Computed values

Crystal  Space group  Case  Method  Remark  Result  measured
SiSe  C2  -  r²SCAN+rVV10  -  monolayer thickness excluding van der Waals radii 3.59 Å; d_interlayer (bulk) 6.27 Å; shortest interlayer contact 3.61 Å  -
Ca₂Ir₂Al  C2/c  -  DFT (r2SCAN)  -  Ca-site Vzz 3.82 ×10²¹ V/m²; asymmetry parameter of the electric field gradient at Ca 0.81; Ca quadrupolar coupling magnitude 3.77 MHz; highest Ca NQR frequency 0.752 MHz; Al-site Vzz -3.43 ×10²¹ V/m²; asymmetry parameter of the electric field gradient at Al 0.66  -
TlBa₂MnCl₈  P1̄  -  r²SCAN+U+rVV10  -  effective mass mn* for electrons 20° away from [011̄] 16 m0; electron effective mass me* at 15° from a 23 m0; effective mass mn* for electrons 14° away from [011] 31 m0  -
Ba(N₃)Cl  P2₁/m  p-type carriers  HSE06 + SOC  The holes are so heavy that they may hop rather than move in bands, which the calculation assumes  Seebeck coefficient at 600 K and a carrier concentration of 1e+18 cm⁻³ 834 uV/K; Seebeck coefficient at 600 K and a carrier concentration of 1e+19 cm⁻³ 636 uV/K; Seebeck coefficient at 600 K and a carrier concentration of 1e+20 cm⁻³ 437 uV/K; Seebeck coefficient at 600 K and a carrier concentration of 1e+21 cm⁻³ 238 uV/K  -
CaSc₃(BO₃)₄  R32  (011̄2) slab, terminated by O over O and CaScB₂O₂ and, on the other side, terminated by O over 2 O  DFT (r2SCAN)  -  mean surface excess energy per unit area 0.96 J/m²; average of the principal surface stresses (mean of both faces, tension positive) 0.2 N/m  -
Ti5O8  R3  -  r²SCAN+U  -  volume per atom 11.2 Å3/atom  -
ScCoB₄  Pbam  -  DFT-PBEsol  -  ħω_p,a 3.1 eV; Drude plasma frequency along b 2.9 eV; c-axis plasma frequency 2.8 eV  -
AgVAsO6  C2/c  -  DFT (r2SCAN)  -  K/μ 2.20; longitudinal wave velocity 5.68 km s⁻¹; transverse sound velocity 3.03 km s⁻¹; mean sound speed 3.38 km s⁻¹; ΘD 450 K; amorphous limit of the lattice thermal conductivity 1.3 W m-1 K-1  -
MgRu₂As₂  I4/mmm  -  DFT (r2SCAN)  -  bare Drude plasma energy 3.94 eV; lowest bare plasma energy over all polarisations 3.76 eV; lowest bulk plasmon energy 18.09 eV; total solar absorptance of an opaque surface 54 %; visible light transmittance of a 10 nm film 27 %; bandwidth of hyperbolic dispersion 0.00 eV  -
SrGaPO  P6₃mc  -  DFT (r2SCAN)  -  Sr-site Vzz 7.74 ×10²¹ V/m²; asymmetry parameter of the electric field gradient at Sr 0.00; Sr quadrupolar coupling magnitude 57.1 MHz; highest Sr NQR frequency 9.52 MHz; Ga-site Vzz -3.40 ×10²¹ V/m²; asymmetry parameter of the electric field gradient at Ga 0.00  -
CdIn2S4  I-42m  -  DFT (r2SCAN)  -  lowest zone-center optical phonon frequency (negative if imaginary) 67.50 cm-1; mean high-frequency relative permittivity 5.411; polarization-averaged long-wavelength refractive index 2.326  CdIn2S4 (Fd-3m): electronic permittivity 6.5, refractive index 2.55
Ta₂V₃Ge  P6₃/mmc  -  DFT (r2SCAN)  -  D_calc 10.90 g/cm3; energy above the convex hull of competing phases 18 meV atom⁻¹; E_coh 5.92 eV per atom; density of states at the Fermi energy 1.14 per eV per atom  -